Simulation summary

Na2Cu2Si4O11 [P-1] (at 300 K) was studied in r2SCAN meta-GGA, where its v_median of heat carriers along the axis of smallest κ equals 1.5 km s⁻¹ and its median phonon lifetime (heat-carrying modes, minimum-κ direction) equals 2.8 ps.
Within r2SCAN meta-GGA, Cl1 La1 O4 S1 [P2₁/c] (T/K = 300) is found to have a median heat-carrier speed of 1.9 km s⁻¹.
Within r2SCAN+rVV10, vanadium pentoxide (V₂O₅) [C2/m] (T/K = 600) is found to have a median group velocity of heat-carrying phonons along the direction of highest thermal conductivity of 3.2 km s⁻¹ and a median relaxation time of heat-carrying phonons along the highest-κ direction of 1.8 ps.
As1 Ga1 Se1 Si1 [P3m1] (T/K = 600) was studied in r2SCAN+rVV10, where its v_median of heat carriers along the axis of smallest κ equals 1.2 km s⁻¹ and its median phonon lifetime (heat-carrying modes, minimum-κ direction) equals 47 ps.
Within r2SCAN meta-GGA, Ag3 Li2 O6 Pu1 [C2/m] (T/K = 300) is found to have a median group velocity of heat-carrying phonons along the direction of highest thermal conductivity of 3.9 km s⁻¹ and a median relaxation time of heat-carrying phonons along the highest-κ direction of 17 ps.
Within r2SCAN+rVV10, gadolinium oxybromide (GdOBr) [P4/nmm] (T/K = 600) is found to have a median group velocity of heat-carrying phonons along the direction of highest thermal conductivity of 2.1 km s⁻¹ and a median relaxation time of heat-carrying phonons along the highest-κ direction of 3.8 ps.
Within r2SCAN+rVV10, Cu2 Te4 W1 [P-42m] (T/K = 300) is found to have a v_median of heat carriers along the axis of smallest κ of 0.90 km s⁻¹ and a median phonon lifetime (heat-carrying modes, minimum-κ direction) of 46 ps.
Ca2 P2 Zn1 [Cmc2₁] (T/K = 300) was studied in r2SCAN meta-GGA, where its median group velocity of heat-carrying phonons along the direction of highest thermal conductivity equals 2.5 km s⁻¹ and its median relaxation time of heat-carrying phonons along the highest-κ direction equals 7.3 ps.
vanadium(II) bromide (VBr₂) [P-3m1] (T/K = 600) was studied in r2SCAN+U+rVV10, where its v_median of heat carriers along the axis of smallest κ equals 1.1 km s⁻¹ and its median phonon lifetime (heat-carrying modes, minimum-κ direction) equals 12 ps.
F2 Mn2 O1 Se2 Sr2 [I4/mmm] (T/K = 300) was studied in r2SCAN meta-GGA, where its median group velocity of heat-carrying phonons along the direction of highest thermal conductivity equals 1.7 km s⁻¹ and its median relaxation time of heat-carrying phonons along the highest-κ direction equals 1.9 ps.
Within r2SCAN+rVV10, K1 Li1 Se3 Th1 [Cmcm] (T/K = 300) is found to have a v_median of heat carriers along the axis of smallest κ of 1.0 km s⁻¹ and a median phonon lifetime (heat-carrying modes, minimum-κ direction) of 11 ps.
A-type thulium oxyorthosilicate (T/K = 300) was studied in r2SCAN meta-GGA, where its median group velocity of heat-carrying phonons along the direction of highest thermal conductivity equals 2.6 km s⁻¹ and its median relaxation time of heat-carrying phonons along the highest-κ direction equals 11 ps.
Au1 Ga1 S2 [R-3m] (T/K = 600) was studied in r2SCAN meta-GGA, where its v_median of heat carriers along the axis of smallest κ equals 1.8 km s⁻¹ and its median phonon lifetime (heat-carrying modes, minimum-κ direction) equals 4.8 ps.
Within r2SCAN+rVV10, C2H3K2O5P [P21/c] (at 300 K) is found to have a median heat-carrier speed of 2.4 km s⁻¹.
O6 Pt1 Sb1 Sr1 [P312] (T/K = 300) was studied in r2SCAN meta-GGA, where its v_median of heat carriers along the axis of smallest κ equals 1.5 km s⁻¹ and its median phonon lifetime (heat-carrying modes, minimum-κ direction) equals 15 ps.